[r²SCAN with HSE06 band edges] alpha-BiTaO4, chromium substitutional on tantalum (CrTa): transition level above valence band (+1/0) = 1.52 eV, transition level below conduction band (+1/0) = 2.94 eV, transition level above valence band (0/-1) = 1.90 eV, transition level below conduction band (0/-1) = 2.56 eV, transition level above valence band (-1/-2) = 2.17 eV, transition level below conduction band (-1/-2) = 2.29 eV